Simulation summary

orthorhombic RbAuO2 in Cmcm by WC => cell volume V 348.9 Å³, number of atoms in the cell 16, volume per atom 21.81 Å³
Ce2AsON in P3m1 by r²SCAN => cell volume V 92.50 Å³, number of atoms in the cell 5
monoclinic AlSeF in C2/m by vdW-DF-cx => cell volume V (Z = 4) 225.1 Å³, volume per atom 18.76 Å³
triclinic Bi3SbO7 in P-1 by r²SCAN => cell volume V (22 atoms) 330.2 Å³
cubic MnZn in Pm-3m by CHGNet 0.3.0 (machine-learned potential) => cell volume V (2 atoms) 27.94 Å³
In3N2As in I-4m2 by SG4 => cell volume V 228.3 Å³, number of formula units Z 2
monoclinic HgSb2SeSCl2 in Cm by PET-OMat-S (machine-learned potential) (remark: doubtful: it relaxed to a cell whose proportions differ from the given one's by over 8%) => cell volume V 442.0 Å³, number of atoms in the cell 14
hexagonal Gd6FeBi2 in P-62m by r²SCAN => cell volume V (9 atoms) 261.7 Å³, volume per atom 29.08 Å³
trigonal La3Mg2Ga in P-3m1 by PBEsol => cell volume V 168.1 Å³, number of atoms in the cell 6
Co3Pt2 in P-3m1 by PET-OMat-S (machine-learned potential) => cell volume V (10 atoms) 131.2 Å³
beta-gallium sesquiselenide by optB86b-vdW => cell volume V (20 atoms) 500.2 Å³
tetragonal Ir2CoNiAl4 in P4mm by PBEsol => cell volume V (8 atoms) 99.82 Å³